Simulation summary

thorium titanium copper oxide Th2Ti2Cu2O (No. 139) by r2SCAN (remark: the magnetic order is undecided) => maximum atomic magnetic moment μ_max 0.04 μ_B, magnetization 0.03 T, spin polarization ratio at the Fermi energy (absolute value) 11 %
intermetallic Mg7In4Sn (No. 164) by r2SCAN => interband ε2 at 3 eV 6.5, interband ε2 at 5 eV 1.5
SiC(110) [F-43m] with a LaZn(110) [Pm-3m] overlayer by r2SCAN+rVV10 => minimum interfacial distance 2.12 Å, interface dipole potential -1.96 eV
I4/mcm Zr2Ni(101) on P63/mmc MoS2(0001) by r2SCAN+rVV10 (remark: this method failed a lab check: work of separation) => ideal work of separation 1.60 J/m2
zirconium iridium phosphide Zr6IrP2 (No. 189), recoil-free γ-ray resonance absorption by iridium-193 by r2SCAN => Ir Mössbauer isomer shift with respect to iridium metal 2.88 mm/s
CaGa4O7 (C2/c) by Boltzmann equation in r2SCAN => Wigner coherence term as a fraction of the total lattice thermal conductivity at room temperature (r2SCAN, Boltzmann transport) 6.76 %, r2SCAN Boltzmann-transport lattice thermal conductivity anisotropy (highest/lowest direction) at room temperature 1.59, minimum principal component of κph(300 K) from the BTE at the r²SCAN level 6.01 W/m·K, average phonon linewidth-to-frequency ratio at room temperature from the Boltzmann transport equation with r2SCAN 1.33 %, directionally averaged lattice thermal conductivity κL at room temperature from the r2SCAN phonon BTE 7.21 W/m·K
strontium gold oxide SrAuO2 (No. 12), at T = 600 K by r2SCAN => single-grain lattice thermal conductivity κl (a axis, 100 nm grain) 3.4 W/m·K, single-grain lattice thermal conductivity κl (b axis, 100 nm grain) 1.8 W/m·K, phonon thermal conductivity in the c direction inside one 100 nm grain 1.9 W/m·K
intermetallic LuTl3 (No. 221) by PBEsol => average electron speed at the Fermi level 7.600 10⁵ m/s